We ran PBE on Sc<sub>2</sub>Ti<sub>3</sub>Co<sub>9</sub>Al<sub>5</sub> (R3m) and found that its magnetic moment per formula unit is 0.00 μB.